DFT results

tetragonal Pt₂Zn (No. 139) by DFT (PBEsol) → line resistivity at 8 nm linewidth and 300 K (square cross-section) 8.7 μΩ cm
ThB2C (Pmma) by DFT (PBEsol) → line resistivity at 8 nm linewidth and 300 K (square cross-section) 29.0 μΩ cm
cubic NiIrBe₂ (No. 225) by DFT (PBEsol) → line resistivity at 8 nm linewidth and 300 K (square cross-section) 13.5 μΩ cm